First-principles data

At the r2SCAN level, Sn3GeO5 in P2_1 shows a shear modulus of 27.2 GPa, a Young's modulus of 65.6 GPa, a Poisson ratio of 0.21, a density of 5.69 g/cm³, a hydrostatic bulk modulus of 36.7 GPa and a universal anisotropy index of 0.50.
At the HSE06 level, LiNb3O8 in P21/c shows a net moment of 0.00 μB/atom.
According to r2SCAN+rVV10 with HSE06 band edges, a Ti2AlN(0001)/InAs(111)A stack (remark: this method failed a lab check: a barrier's change between two metals on one substrate) has an electron barrier of -0.0177 eV and a hole barrier of 0.308 eV.
In experiments on Ca2SnS4 (orthorhombic), the band gap is 2.32 eV. According to HSE06, Ca2SnS4 in Cmmm has a theoretical least direct gap of 2.06 eV, a theoretical band gap with spin-orbit coupling of 2.06 eV and a theoretical least direct gap with spin-orbit coupling of 2.06 eV.
According to r2SCAN+rVV10, the RhTe3 (10-2) surface in P2_1/c has a surface energy of 0.58 J/m2.
At the PET-OMAD-S (machine-learned potential) level, Cu2SiS2Se in Imm2 (remark: without LO-TO splitting) shows a top optical phonon of 525 cm-1.
At the r2SCAN+rVV10 level, MnCs2P2Se6 in P2_1/c shows a field gradient Vzz (Cs) of 5.20 ×10²¹ V/m², a field gradient's asymmetry (Cs) of 0.77, a quadrupole coupling size (Cs) of 0.431 MHz, a highest NQR line (Cs) of 0.086 MHz, a field gradient Vzz (Mn) of -1.02 ×10²¹ V/m² and a field gradient's asymmetry (Mn) of 0.53.
According to r2SCAN, CrMoW in I4mm has a volume of 14.4 Å³/atom.
At the r2SCAN+rVV10 with HSE06 band edges level, a TaB2(0001)/RuGa2(001) stack (remark: this method failed a lab check: a barrier's change between two metals on one substrate) shows an electron barrier of 0.648 eV and a hole barrier of -0.0588 eV.
At the r2SCAN+U level, CoTmO3 in Pnma shows an energy of formation of -2.67 eV/atom.
At the r2SCAN+rVV10 with HSE06 band edges level, the NiAl(110)/1L-antimonene contact (remark: this method failed a lab check: a barrier's change between two contacts, against spectra) shows an electron barrier of 0.655 eV and a hole barrier of 0.814 eV.
At the r2SCAN level, Cr4GeSe8 in F-43m (remark: only rough, in a semimetal) shows a ratio of the second-greatest to the greatest of the three principal plasma energies of 0.79.